Computed values

Task: estimate the r2SCAN+rVV10 result for monoclinic ZnHCl in P21/c.
Answer: unit-cell volume (Z = 4) 211.1 Å³

Task: estimate the HSEsol result for monoclinic MoW5Pt2 in C2/m.
Answer: unit-cell volume 245.1 Å³ and number of formula units Z 2

Q: What does SOGGA give for hexagonal ZrNi2Cu3 in P6/mmm?
A: The unit-cell volume is 76.96 Å³ and the number of atoms in the cell is 6.

Task: estimate the r2SCAN+rVV10, at 300 K with vibrations result for α-antimony(III) telluride.
Answer: unit-cell volume (hexagonal axes) 499.5 Å³, number of atoms in the cell 15 and volume per atom 33.30 Å³

Q: What does MACE-MPA-0 (machine-learned potential) give for orthorhombic FeNiB2 in Pmc21?
A: The unit-cell volume (8 atoms) is 62.92 Å³.

Q: What does r2SCAN+rVV10 give for monoclinic Ge(NH2)2F2 in C2/m?
A: The unit-cell volume (Z = 2) is 143.6 Å³.

Task: estimate the MACE-MPA-0 (machine-learned potential) result for cubic barium hafnium sulfide.
Answer: unit-cell volume 124.6 Å³ and number of formula units Z 1

Task: estimate the DFT (r2SCAN) result for HfCo4Si2 in P42/mnm.
Answer: unit-cell volume 174.2 Å³ and number of atoms in the cell 14

Q: What does DFT (PBEsol) give for hexagonal tantalum tetraboride in P63/mmc?
A: The unit-cell volume is 86.16 Å³ and the number of formula units Z is 2.

Q: What does hybrid DFT (HSE06) give for Cs2KScF6 in Fm-3m?
A: The unit-cell volume (40 atoms) is 794.0 Å³.

Q: What does PET-OMat-S (machine-learned potential) give for hexagonal SrAuAs in P63/mmc?
A: The unit-cell volume is 153.1 Å³, the number of formula units Z is 2 and the volume per atom is 25.51 Å³.

Q: What does HISS give for monoclinic CaAuLi in Cm?
A: The unit-cell volume (Z = 4) is 272.8 Å³.

Q: What does DFT (PBE) give for monoclinic Cd5Mg3Te8 in Cm?
A: The unit-cell volume is 1138 Å³ and the number of atoms in the cell is 32.

Q: What does rVV10 give for WMoIrAg in Pmm2?
A: The unit-cell volume is 64.26 Å³, the number of formula units Z is 1 and the volume per atom is 16.06 Å³.

Q: What does DFT (r2SCAN) give for Pb2MnWO6 in Fm-3m?
A: The unit-cell volume (40 atoms) is 530.2 Å³.

Q: What does DFT (r2SCAN) give for hexagonal Sc12Cr5C15 in P-62m?
A: The unit-cell volume is 412.5 Å³, the number of atoms in the cell is 32 and the volume per atom is 12.89 Å³.

Task: estimate the DFT (PBEsol) result for hexagonal SiGe in P63mc.
Answer: unit-cell volume 254.7 Å³, number of atoms in the cell 12 and volume per atom 21.23 Å³

Q: What does PBE+D3(BJ) give for simple cubic germanium in Pm-3m?
A: The unit-cell volume (1 atom) is 19.15 Å³.

Task: estimate the rMS-RPBEl result for orthorhombic Rb2NaAgTiSe4 in C222.
Answer: unit-cell volume (Z = 2) 619.8 Å³ and volume per atom 34.44 Å³

Q: What does DFT (r2SCAN) give for tetragonal Sc3Rh2Al in P4/mmm?
A: The unit-cell volume (Z = 1) is 104.9 Å³.

Q: What does CHGNet 0.3.0 (machine-learned potential) give for orthorhombic Pb3HfTi2O9 in Cmmm?
A: The unit-cell volume is 398.0 Å³ and the number of atoms in the cell is 30.

Task: estimate the r2SCAN-L result for rhombohedral Cd5Se4Te in R3m.
Answer: unit-cell volume (hexagonal axes, 30 atoms) 911.1 Å³

Q: What does DFT (r2SCAN) give for Cs3KAu2P2 in Pm?
A: The unit-cell volume is 269.9 Å³ and the number of formula units Z is 1.

Task: estimate the DFT (r2SCAN) result for orthorhombic NaZnN in Pmn21.
Answer: unit-cell volume (6 atoms) 84.42 Å³